DFT results

Mg$_{12}$La in I4/mmm, #139; r2SCAN with the coupling to phonons; Sommerfeld constant γ from r2SCAN 12.22 mJ/(mol K²)
BeCo$_3$Si$_4$ in R$\bar{3}$m, #166; r2SCAN with the coupling to phonons; Sommerfeld constant γ from r2SCAN 11.00 mJ/(mol K²)
TaNbB3 in Cmcm; r2SCAN with the coupling to phonons; Sommerfeld constant γ from r2SCAN 4.51 mJ/(mol K²)
LaCuGe3 in I4mm; r2SCAN with the coupling to phonons; Sommerfeld constant γ from r2SCAN 5.87 mJ/(mol K²)